Q: What does r²SCAN+D3(BJ) give for sodium tellurate (Na2TeO4) (space group I4/mmm)?
A: The conventional cell volume (Z = 2) is 178.5 Å³ and the volume per atom is 12.75 Å³.

Q: What does PBE+U give for Na2FeSe2O8 (space group C2/c)?
A: The volume of the conventional unit cell is 749.3 Å³, the number of formula units Z is 4 and the volume per atom is 14.41 Å³.

Task: estimate the GGA-PBE result for Zn2(NH3)H(BH4)2(NH2) (space group P1).
Answer: unit cell volume (20 atoms) 243.4 Å³

Q: What does PET-OMat-S (machine-learned potential) give for Cd3HgSe4 (space group Pmm2)?
A: The volume of the conventional unit cell is 241.1 Å³, the number of formula units Z is 1 and the volume per atom is 30.13 Å³.

Task: estimate the MACE-MPA-0 (machine-learned potential) result for Cs3TcO4 (space group I-42m).
Answer: cell volume V (Z = 2) 411.9 Å³ and volume per atom 25.74 Å³

Q: What does MS1 give for In3GaNAs3 (space group R3m)?
A: The unit-cell volume (hexagonal axes, Z = 3) is 585.6 Å³.

Q: What does r2SCAN meta-GGA give for Nb2Be (space group I4/mcm)?
A: The unit cell volume (Z = 4) is 178.1 Å³.

Task: estimate the optB88-vdW result for WSSe (space group P-6m2).
Answer: unit cell volume 119.1 Å³ and number of atoms in the cell 6

Q: What does r2SCAN meta-GGA give for tungsten diarsenide (WAs2) (space group C2/m)?
A: The cell volume V is 204.1 Å³ and the number of formula units Z is 4.

Q: What does MACE-MPA-0 (machine-learned potential) give for thenardite (Na2SO4) (space group Fddd)?
A: The unit cell volume is 745.5 Å³, the number of formula units Z is 8 and the volume per atom is 13.31 Å³.

Task: estimate the r2SCAN meta-GGA result for MgNi2Si2 (space group I4/mmm).
Answer: unit cell volume 138.4 Å³ and number of atoms in the cell 10

Q: What does r²SCAN+rVV10 give for Rb4MnS4 (space group P4_2/nmc)?
A: The unit-cell volume (18 atoms) is 565.4 Å³ and the volume per atom is 31.41 Å³.

Task: estimate the r2SCAN meta-GGA result for Y4Rh3 (space group I-43d).
Answer: unit-cell volume 630.3 Å³, number of atoms in the cell 28 and volume per atom 22.51 Å³

Q: What does r²SCAN+U+rVV10 give for KMnBr3 (space group I4/mcm)?
A: The volume of the conventional unit cell (Z = 4) is 580.6 Å³ and the volume per atom is 29.03 Å³.

Q: What does r²SCAN+D4 give for Si3H8O(OH)2 (space group P1)?
A: The conventional cell volume (Z = 1) is 180.6 Å³ and the volume per atom is 11.29 Å³.

Q: What does DFT-LDA give for Ni2CuSn (space group Fm-3m)?
A: The volume of the unit cell (Z = 4) is 199.4 Å³.

Q: What does PET-OMat-S (machine-learned potential) give for half-Heusler HfIrBi?
A: The volume of the conventional unit cell is 269.7 Å³ and the number of atoms in the cell is 12.

Task: estimate the HSE06 hybrid DFT result for TiZn5 (space group Cmmm).
Answer: cell volume V 179.7 Å³ and number of atoms in the cell 12

Q: What does GGA-PBEsol give for Nb3Au (space group P4/mmm)?
A: The volume of the conventional unit cell is 69.57 Å³ and the number of formula units Z is 1.

Task: estimate the MACE-MPA-0 (machine-learned potential) result for NaGaGe2O6 pyroxene.
Answer: unit cell volume 480.7 Å³ and number of atoms in the cell 40

Q: What does GGA-PBEsol give for VRhPtPd (space group P4mm)?
A: The cell volume (Z = 1) is 55.77 Å³.

Task: estimate the r2SCAN meta-GGA result for Ba8Ni3Pt (space group R-3m).
Answer: cell volume (hexagonal axes) 1583 Å³ and number of formula units Z 3

Task: estimate the r²SCAN+rVV10 result for BaHgF4 (space group I4/mcm).
Answer: unit cell volume (24 atoms) 417.1 Å³

Task: estimate the GGA-PBEsol result for Ag2TaNb5O16 (space group P1).
Answer: unit cell volume (24 atoms) 296.6 Å³ and volume per atom 12.36 Å³

Task: estimate the r²SCAN+U result for AgCoF5 (space group P4/m).
Answer: volume of the conventional unit cell (7 atoms) 113.1 Å³

Task: estimate the rMS-RPBEl result for Ti5W4Al (space group P4/mmm).
Answer: unit-cell volume 160.0 Å³, number of formula units Z 1 and volume per atom 16.00 Å³

Q: What does PET-MAD-S 1.6 (machine-learned potential) give for LuRh3B2 (space group P6/mmm)?
A: The unit cell volume (6 atoms) is 76.72 Å³ and the volume per atom is 12.79 Å³.

Task: estimate the vdW-DF2 result for C15 HfV2 (space group Fd-3m).
Answer: cell volume 410.2 Å³ and number of atoms in the cell 24

Task: estimate the r2SCAN meta-GGA result for LaAlSnS4 (space group P2_1).
Answer: volume of the conventional unit cell (Z = 2) 367.8 Å³

Q: What does r²SCAN+rVV10 give for K2AgPbBr5 (space group Cmc2_1)?
A: The cell volume V (Z = 4) is 1137 Å³.

Task: estimate the rSCAN result for rock-salt rubidium iodide.
Answer: unit cell volume (Z = 4) 406.4 Å³

Q: What does PBE+D3 give for ordered CdS0.5Se0.5 (space group P4/mmm)?
A: The unit cell volume (4 atoms) is 86.52 Å³.